First-principles data

We ran r2SCAN on Bi₃InCuPt₄ [P6̄m2] and found that its volumetric mass density is 14.14 g/cm³, its E_coh per atom is 4.24 eV/atom and its density of states at the Fermi level is 0.40 per eV per atom.